Within r2SCAN+rVV10 with HSE06 band edges, Amm2 BaTiO3(010) on Fd-3m Gd2Ti2O7(110) (remark: 4f levels left out) is found to have a valence band offset ΔE_v (positive if lower in Gd2Ti2O7) of 0.20 eV and a conduction band offset ΔE_c (positive if lower in Gd2Ti2O7) of -0.78 eV.
a film of orthorhombic LiC(101) on monoclinic In2Ge2O7(110) was studied in r2SCAN+rVV10 with HSE06 band edges, where its valence band offset ΔE_v (positive if lower in In2Ge2O7) equals 0.934 eV and its conduction band offset ΔE_c (positive if lower in In2Ge2O7) equals 1.70 eV.
a film of trigonal SnSe2(0001) on monoclinic BiO2(111) was studied in r2SCAN+rVV10 with HSE06 band edges, where its valence band offset ΔE_v (positive if lower in BiO2) equals 0.93 eV and its conduction band offset ΔE_c (positive if lower in BiO2) equals -0.11 eV.
a film of orthorhombic SiS2(010) on tetragonal Cu2HgSiTe4(001) was studied in r2SCAN+rVV10 with HSE06 band edges, where its valence band offset ΔE_v (positive if lower in Cu2HgSiTe4) equals -2.53 eV and its conduction band offset ΔE_c (positive if lower in Cu2HgSiTe4) equals 0.65 eV.
Within r2SCAN+rVV10 with HSE06 band edges, Pnma MoO3(100) on I-42d CuInSe2(110) is found to have a valence band offset ΔE_v (positive if lower in CuInSe2) of -2.70 eV and a conduction band offset ΔE_c (positive if lower in CuInSe2) of -0.243 eV.
a film of half-Heusler YPtSb(110) on rhombohedral NaErS2(10-14) was studied in r2SCAN+rVV10 with HSE06 band edges (remark: 4f levels left out), where its valence band offset ΔE_v (positive if lower in NaErS2) equals 2.67 eV and its conduction band offset ΔE_c (positive if lower in NaErS2) equals 0.17 eV.
Within r2SCAN+rVV10 with HSE06 band edges, R-3m TlErS2(0001) on Ibam Ba2ZnSb2(110) (remark: 4f levels left out) is found to have a valence band offset ΔE_v (positive if lower in Ba2ZnSb2) of -1.11 eV and a conduction band offset ΔE_c (positive if lower in Ba2ZnSb2) of 0.08 eV.
a film of rhombohedral LiCoO2(10-14) on cubic HfPdSn(100) was studied in r2SCAN+rVV10 with HSE06 band edges, where its valence band offset ΔE_v (positive if lower in HfPdSn) equals -2.32 eV and its conduction band offset ΔE_c (positive if lower in HfPdSn) equals 1.35 eV.
a film of cubic BaF2(111) on antifluorite Li2O(111) was studied in r2SCAN+rVV10 with HSE06 band edges, where its valence band offset ΔE_v (positive if lower in Li2O) equals -4.10 eV and its conduction band offset ΔE_c (positive if lower in Li2O) equals -1.93 eV.
Within r2SCAN+rVV10 with HSE06 band edges, a film of tetragonal HfO2(101) on trigonal La2O2S(0001) is found to have a valence band offset ΔE_v (positive if lower in La2O2S) of -0.889 eV and a conduction band offset ΔE_c (positive if lower in La2O2S) of 1.33 eV.
Within r2SCAN+rVV10 with HSE06 band edges, a film of cubic KBr(100) on orthorhombic Ag2GeS3(110) is found to have a valence band offset ΔE_v (positive if lower in Ag2GeS3) of -2.18 eV and a conduction band offset ΔE_c (positive if lower in Ag2GeS3) of 1.72 eV.
a film of hexagonal AgCoO2(10-10) on cubic AlAs(110) was studied in r2SCAN+rVV10 with HSE06 band edges, where its valence band offset ΔE_v (positive if lower in AlAs) equals -1.02 eV and its conduction band offset ΔE_c (positive if lower in AlAs) equals -0.20 eV.
Within r2SCAN+rVV10 with HSE06 band edges, a film of chalcopyrite CaGeN2(110) on orthorhombic BiF3(101) is found to have a valence band offset ΔE_v (positive if lower in BiF3) of 3.30 eV.
a film of tetragonal BaWO4(001) on cubic InP(100) was studied in r2SCAN+rVV10 with HSE06 band edges, where its valence band offset ΔE_v (positive if lower in InP) equals -3.78 eV and its conduction band offset ΔE_c (positive if lower in InP) equals 1.05 eV.
Within r2SCAN+rVV10 with HSE06 band edges, a film of trigonal Cs2PtC2(10-10) on TiO2(101) [I41/amd] is found to have a valence band offset ΔE_v (positive if lower in TiO2) of 3.22 eV and a conduction band offset ΔE_c (positive if lower in TiO2) of 1.15 eV.
Within r2SCAN+rVV10 with HSE06 band edges, P-4m2 InGaSb2(100) [zincblende (110)] on Pnma LaYO3(001) is found to have a valence band offset ΔE_v (positive if lower in LaYO3) of 3.05 eV and a conduction band offset ΔE_c (positive if lower in LaYO3) of -3.19 eV.